1. Ag₃Bi (No. 194): r2SCAN nearest-neighbour spacing d(Ag–Ag) 2.92 Å, closest Ag–Bi contact distance 3.09 Å
2. MnCu2Zn (Pmn21): r2SCAN closest Cu–Zn contact distance 2.58 Å, nearest-neighbour spacing d(Cu–Cu) 2.59 Å, closest Mn–Cu contact distance 2.59 Å
3. Ho₅NiSb₂ (No. 62): r2SCAN+rVV10 closest Ho–Ni contact distance 2.69 Å, closest Ho–Sb contact distance 3.06 Å
4. CuFe₃Cr₈S₁₆ (No. 160): r2SCAN closest Fe–S contact distance 2.28 Å, closest Cu–S contact distance 2.29 Å, closest Cr–S contact distance 2.38 Å
5. Rb₃In(IO₃)₆ (No. 2): r2SCAN closest I–O contact distance 1.80 Å, closest In–O contact distance 2.13 Å, closest Rb–O contact distance 2.79 Å
6. CsCaPO₄ (No. 11): r2SCAN closest P–O contact distance 1.54 Å, closest Ca–O contact distance 2.35 Å, closest Cs–O contact distance 3.01 Å
7. Ba₂La₄CuPtO₁₀ (No. 65): r2SCAN closest Cu–O contact distance 1.95 Å, closest Pt–O contact distance 2.01 Å, closest La–O contact distance 2.33 Å, closest Ba–O contact distance 2.95 Å
8. V₆Cr₅Ir (No. 71): r2SCAN closest V–Cr contact distance 2.52 Å, closest V–Ir contact distance 2.59 Å
9. LaMn₈P₅ (No. 59): r2SCAN closest Mn–P contact distance 2.26 Å, closest La–P contact distance 3.14 Å
10. IrF₄ (No. 43): r2SCAN closest Ir–F contact distance 1.86 Å
11. SrCu₂BS₄ (No. 121): r2SCAN closest B–S contact distance 1.93 Å, closest Cu–S contact distance 2.36 Å, closest Sr–S contact distance 2.94 Å
12. C11H11NO6 (P-1): r2SCAN+rVV10 closest H–O contact distance 0.99 Å, closest H–N contact distance 1.03 Å, closest C–H contact distance 1.08 Å, closest C–O contact distance 1.22 Å, nearest-neighbour spacing d(C–C) 1.38 Å
13. RbCoVCl₆ (No. 5): r2SCAN+U+rVV10 closest V–Cl contact distance 2.37 Å, closest Co–Cl contact distance 2.43 Å, closest Rb–Cl contact distance 3.22 Å
14. CaCu5-type LaCu₅: r2SCAN nearest-neighbour spacing d(Cu–Cu) 2.52 Å, closest La–Cu contact distance 2.97 Å
15. Sc₂HfPd₅ (No. 55): r2SCAN closest Hf–Pd contact distance 2.68 Å, closest Sc–Pd contact distance 2.72 Å
16. MnFe6Al3 (P21/m): r2SCAN nearest-neighbour spacing d(Fe–Fe) 2.41 Å, closest Fe–Al contact distance 2.47 Å, closest Mn–Al contact distance 2.52 Å